DFT results

compound & symmetry & system & functional & Np isomer shift δ (vs. NpAl2) [mm/s] \\
\hline
BaCsNpO4 & I4mm, tetragonal & 237Np nuclear gamma resonance (NGR) spectrum & r2SCAN meta-GGA & -35 \\